Computed values

Task: estimate the r2SCAN+rVV10 result for tetragonal Ba4Sb2N in #139.
Answer: average Bader volume of Ba 29.4 Å3, average Bader volume of Sb 58.9 Å3 and average Bader volume of N 18.7 Å3

Q: What does r2SCAN give for orthorhombic Sc5Sb2As2 in #64?
A: The average Bader volume of Sc is 12.3 Å3, the average Bader volume of Sb is 38.8 Å3 and the average Bader volume of As is 29.1 Å3.